Computed values

compound & space group & functional & result \\
\hline
rhombohedral ordered MgTe$_{0.25}$Se$_{0.75}$ & #160 & GGA-PBEsol & unit cell volume (hexagonal axes) 668.1 Å³; number of atoms in the cell 24; volume per atom 27.84 Å³ \\
monoclinic KO$_{8}$P$_{2}$Ta & #14 & r²SCAN & volume of the unit cell (48 atoms) 717.6 Å³ \\
chalcopyrite AgGaSe2 & I-42d & GGA-PBEsol & conventional cell volume 388.5 Å³; number of atoms in the cell 16 \\
tetragonal Al$_{2}$HfSi & #139 & r²SCAN & volume of the conventional unit cell 129.9 Å³; number of formula units Z 2 \\